[GW (G0W0 from r²SCAN)] GaO (P4₁2₁2, no. 92): calculated bandgap energy = 5.68 eV
[r²SCAN+SOC] TiHf₂Ga (P4/mmm, no. 123), on the lattice of TiNb2Ga: calculated bandgap energy = 0.00 eV
[hybrid DFT (HSE06)] MgV₃O(PO₄)₃ (P2₁, no. 4): calculated bandgap energy = 2.34 eV
[DFT (r2SCAN)] Zn₂STe (P3m1, no. 156), +3% uniaxial strain along [11-20]: calculated bandgap energy = 0.79 eV [lab value: unstrained ZnS0.5Te0.5 (alloy): band gap 2.36 eV]
[GLLB-SC] Ta₂MoO₈ (Cmm2, no. 35), at 5 GPa: calculated bandgap energy = 2.92 eV
[DFT (r2SCAN)] RaLaMgRuO₆ (I-4, no. 82): calculated bandgap energy = 1.23 eV
[r²SCAN+U] NaV(SO₄)₂ (C2/m, no. 12): calculated bandgap energy = 1.55 eV
[WC] Ti₅Ru₆ (Immm, no. 71), +1% biaxial strain in the (100) plane: calculated bandgap energy = 0.00 eV
[DFT (r2SCAN)] Al3P2As (Pmn21): calculated bandgap energy = 1.62 eV
[hybrid DFT (HSE06)] Hf₃RhCo₂Al₃, (10-10) slab, about 12 Å thick (on the ordered crystal's own axes), with Ti for the outermost Hf: calculated bandgap energy = 0.00 eV
[PBEsol0] LiSeO₃F (C2/m, no. 12), on the lattice of LiSO3F: calculated bandgap energy = 6.60 eV
[DFT (r2SCAN)] Nb₄Mo₃Pt (Pmmm, no. 47), +3% biaxial strain in the (001) plane: calculated bandgap energy = 0.00 eV